Formula; Symmetry; Case; Functional; Remark; Result
Fm-3m Pt(111) on top of P-62m CaAgP(10-10); -; -; r2SCAN+rVV10; this method failed a lab check: work of separation; separation work 3.00 J m⁻²
monoclinic ZnSnO2; C2/m, No. 12; -; r2SCAN; -; modulus of hydrostatic compression 38.0 GPa
trigonal Co3C2; P-3m1, No. 164; -; r2SCAN; -; "mass density 7.56 g/cc; ΔE vs. competing phases 114 meV atom⁻¹; cohesive energy 5.77 eV/atom; density of states at the Fermi level 0.40 per eV per atom"
monoclinic LiCrGe2O6; C2/c, No. 15; -; r2SCAN+U shifted to the HSE06 gap; -; "n (λ = 589 nm, E nearly ⊥ ab) 1.83; b-axis refractive index at 589 nm 1.85; principal refractive index at 589 nm (8° from a) 1.86"
zircon-type erbium vanadate; -; 600 K; r2SCAN; -; "lattice thermal conductivity κL 4.0 W m⁻¹ K⁻¹; lattice thermal conductivity without isotope scattering 4.0 W m⁻¹ K⁻¹; lattice thermal conductivity at a grain size of 100 nm 3.2 W m⁻¹ K⁻¹; phononic thermal diffusivity 1.4 mm²/s; heat capacity at constant volume (Cv) 2.90 MJ/(m³ K); specific-heat-weighted anharmonic phonon linewidth in percent of frequency 4.5"
orthorhombic Ca2YTe3; Immm, No. 71; -; r2SCAN+rVV10; metallic, and in good metals electrons carry most of the heat; "B/G 1.63; longitudinal elastic wave velocity (vl) 4.26 km s⁻¹; sound velocity vT (shear mode) 2.48 km s⁻¹; mean sound speed 2.75 km s⁻¹; Debye temperature 262 K; minimum lattice thermal conductivity κ_min 0.53 W m⁻¹ K⁻¹"
rhombohedral Sn3W(PO4)6; R3, No. 146; -; r2SCAN+rVV10; -; V/N 13.5 A^3/atom
monoclinic LaAs5; P21/m, No. 11; -; r2SCAN; -; "m*h,b 0.35 mₑ; effective hole mass along a direction tilted 6° from the c axis 0.98 mₑ; hole effective mass at 6° from the normal to the bc plane 1.6 mₑ"